First-principles data

| compound | symmetry | theory | result |
|---|---|---|---|
| tetragonal MnLiCsTe<sub>2</sub> | #119 | r2SCAN+rVV10 | shortest Li–Te distance 2.76 Å; shortest Mn–Te distance 2.76 Å; shortest Cs–Te distance 3.94 Å |
| BaCaSi2 | Amm2 | r2SCAN meta-GGA | Si–Si nearest-neighbor distance 2.46 Å; shortest Ca–Si distance 3.14 Å; shortest Ba–Si distance 3.31 Å |
| LuSI | Pmmn | r2SCAN+rVV10 | shortest Lu–S distance 2.65 Å; shortest Lu–I distance 2.97 Å |
| Cs2PuO2Br4 | C2/m | r2SCAN+rVV10 | shortest Pu–O distance 1.74 Å; shortest Pu–Br distance 2.82 Å; shortest Cs–O distance 3.45 Å |